GaCo7 (Fm-3m, no. 225) | r2SCAN | μ0M 1.56 T | spin polarization ratio at the Fermi level -69 %
VSn2CsBr8 (P-1, no. 2) | r²SCAN+U+rVV10 | μ0M 0.058 T